DFT results

We ran r²SCAN on Cs2Ba(SeO3)2 (R-3m, #166) and found that its electron density-of-states effective mass is 6.1 m0, its effective density of states in the conduction band at room temperature is 3.8e+20 cm^-3, its energy separation to the next conduction band is 0.11 eV, its hole effective mass is 5.8 m0, its hole DOS mass m_dh is 13 m0 and its effective valence band density of states (300 K) is 1.1e+21 cm^-3. When Rb2KPaS4 (P2/m) is calculated with r²SCAN+rVV10, the electron density-of-states effective mass is 17 m0, the effective density of states in the conduction band at room temperature is 1.7e+21 cm^-3, the energy separation to the next conduction band is 0.01 eV, the hole effective mass is 1.4 m0, the hole DOS mass m_dh is 1.4 m0 and the effective valence band density of states (300 K) is 4e+19 cm^-3. We ran r²SCAN on Cs2LiInF6 (Fm-3m) and found that its electron density-of-states effective mass is 0.69 m0, its effective density of states in the conduction band at room temperature is 1.4e+19 cm^-3, its energy separation to the next conduction band is 2.95 eV, its hole effective mass is 5.0 m0, its hole DOS mass m_dh is 25 m0 and its effective valence band density of states (300 K) is 3.2e+21 cm^-3. When H6Si2O (P2_12_12_1, #19) is calculated with r²SCAN+rVV10, the electron density-of-states effective mass is 2.2 m0, the effective density of states in the conduction band at room temperature is 8.2e+19 cm^-3, the energy separation to the next conduction band is 0.00 eV, the hole effective mass is 5.6 m0, the hole DOS mass m_dh is 7.7 m0 and the effective valence band density of states (300 K) is 5.3e+20 cm^-3. We ran r²SCAN+U on trinickel tellurate (R3, #146) and found that its electron density-of-states effective mass is 0.39 m0, its effective density of states in the conduction band at room temperature is 6.1e+18 cm^-3, its separation between the lowest conduction band and the next one of the same spin is 1.40 eV, its hole effective mass is 6.4 m0, its hole DOS mass m_dh is 12 m0 and its effective valence band density of states (300 K) is 1e+21 cm^-3. When MgSbF6 (R-3) is calculated with r²SCAN, the electron density-of-states effective mass is 1.8 m0, the effective density of states in the conduction band at room temperature is 5.9e+19 cm^-3, the separation between the lowest conduction band and the next one of the same spin is 4.84 eV, the hole effective mass is 6.1 m0, the hole DOS mass m_dh is 6.4 m0 and the effective valence band density of states (300 K) is 4.1e+20 cm^-3. We ran r²SCAN+rVV10 on C15H16BrNO5 (P-1, #2) and found that its electron density-of-states effective mass is 16 m0, its effective density of states in the conduction band at room temperature is 1.7e+21 cm^-3, its energy separation to the next conduction band is 0.07 eV, its hole effective mass is 27 m0, its hole DOS mass m_dh is 9.5 m0 and its effective valence band density of states (300 K) is 7.4e+20 cm^-3. When AgPt2Se4 (P2/m, #10) is calculated with r²SCAN, the electron density-of-states effective mass is 0.34 m0, the effective density of states in the conduction band at room temperature is 4.9e+18 cm^-3, the energy separation to the next conduction band is 0.26 eV, the hole effective mass is 0.78 m0, the hole DOS mass m_dh is 1.1 m0 and the effective valence band density of states (300 K) is 2.8e+19 cm^-3. We ran r²SCAN+rVV10 on K3In3SnBr8 (R-3m, #166) and found that its electron density-of-states effective mass is 0.55 m0, its effective density of states in the conduction band at room temperature is 1e+19 cm^-3, its energy separation to the next conduction band is 0.60 eV, its hole effective mass is 3.2 m0, its hole DOS mass m_dh is 8.0 m0 and its effective valence band density of states (300 K) is 5.6e+20 cm^-3. When barium tetrafluoridobromate(III) (I-4, #82) is calculated with r²SCAN, the electron density-of-states effective mass is 8.6 m0, the effective density of states in the conduction band at room temperature is 6.3e+20 cm^-3, the energy separation to the next conduction band is 0.05 eV, the hole DOS mass m_dh is 31 m0, the effective valence band density of states (300 K) is 4.3e+21 cm^-3 and the valence-band separation E_v1 − E_v2 is 0.00 eV. When Rb2TlPuCl6 (P21/c) is calculated with r²SCAN+rVV10, the electron density-of-states effective mass is 13 m0, the effective density of states in the conduction band at room temperature is 1.2e+21 cm^-3, the separation between the lowest conduction band and the next one of the same spin is 0.00 eV, the exchange splitting between the conduction band minima of the two spin channels is 1.63 eV, the hole DOS mass m_dh is 24 m0 and the effective valence band density of states (300 K) is 2.9e+21 cm^-3. We ran r²SCAN on Na8GeO6 (P6_3cm, #185) and found that its electron density-of-states effective mass is 0.40 m0, its effective density of states in the conduction band at room temperature is 6.4e+18 cm^-3, its energy separation to the next conduction band is 1.04 eV, its hole effective mass is 13 m0, its hole DOS mass m_dh is 16 m0 and its effective valence band density of states (300 K) is 1.6e+21 cm^-3. We ran r²SCAN+rVV10 on Rb3Ho3PaS8 (R-3m, #166) and found that its electron density-of-states effective mass is 0.72 m0, its effective density of states in the conduction band at room temperature is 1.5e+19 cm^-3, its separation between the lowest conduction band and the next one of the same spin is 0.16 eV, its hole DOS mass m_dh is 15 m0, its effective valence band density of states (300 K) is 1.5e+21 cm^-3 and its energy separation to the next valence band of the same spin is 2.23 eV. We ran r²SCAN+rVV10 on AgIn5Se4S4 (P-42m, #111) and found that its electron density-of-states effective mass is 0.16 m0, its effective density of states in the conduction band at room temperature is 1.6e+18 cm^-3, its energy separation to the next conduction band is 1.44 eV, its hole effective mass is 1.2 m0, its hole DOS mass m_dh is 4.7 m0 and its effective valence band density of states (300 K) is 2.5e+20 cm^-3. We ran r²SCAN on KAgSeO4 (P31c) and found that its electron density-of-states effective mass is 0.49 m0, its effective density of states in the conduction band at room temperature is 8.6e+18 cm^-3, its energy separation to the next conduction band is 1.12 eV, its hole effective mass is 3.1 m0, its hole DOS mass m_dh is 11 m0 and its effective valence band density of states (300 K) is 9.6e+20 cm^-3. We ran r²SCAN+rVV10 on (C6H4O2)(C6I2F4) (P-1, #2) and found that its electron density-of-states effective mass is 5.6 m0, its effective density of states in the conduction band at room temperature is 3.4e+20 cm^-3, its energy separation to the next conduction band is 2.50 eV, its hole effective mass is 3.3 m0, its hole DOS mass m_dh is 3.5 m0 and its effective valence band density of states (300 K) is 1.7e+20 cm^-3.